Calculated properties

amorphous Hf<sub>0.61</sub>Al<sub>0.39</sub>O<sub>1.805</sub>; r2SCAN+rVV10 (remark: a learned potential made the glass); mass per unit volume: 7.558 g/cm^3; E: 151 GPa; mean cation coordination number: 5.65; mean bond distance: 2.008 angstrom; energy of formation ΔE<sub>f</sub>: -3.55 eV/atom